Computed values

[r2SCAN+U+rVV10] NiTcBr₆ (P3̄1m): calculated direct band gap = 1.58 eV
[HSE06+SOC] Rb₂SnCl₆ (Fm3̄m), hole transport: thermopower at 300 K for a doping level of 1e+18 cm⁻³ = 717 uV/K, thermopower at 300 K for a doping level of 1e+19 cm⁻³ = 519 uV/K, thermopower at 300 K for a doping level of 1e+20 cm⁻³ = 324 uV/K, thermopower at 300 K for a doping level of 1e+21 cm⁻³ = 138 uV/K
[DFT (r2SCAN)] Sc3AlO6 (R-3), at 300 K: median mean free path (MFP) of heat-conducting phonons = 60 nm, median velocity of the phonons responsible for heat conduction = 4.7 km s⁻¹, median τph (heat carriers) = 11 ps
[PET-OMat-S (machine-learned potential)] Ti₄Ni₄GeSi₃ (Pm), [100] axis strained uniaxially by -1%: E_strain = 0.760 meV atom⁻¹, stress along the uniaxial loading direction (positive for tension) = -1.829 GPa
[vdW-DF2] NiPtSe2 (Pnnm), on the lattice of NiPdSe2: near-Fermi-level density of states (DOS, window half-width ≈ 0.2 eV) = 0.566 states/eV per atom
[r2SCAN+rVV10] amorphous Ge31Sb23Se25Te21 (remark: a learned potential made the glass): density d = 5.39 g/cm3
[DFT (r2SCAN)] Sc₂Ti₂O₇ (C2/m): ρ_calc = 3.74 g/cm3, cohesive energy per atom = 6.90 eV per atom
[r2SCAN+rVV10] In7Ga5S18 (Cm): compression modulus = 40 GPa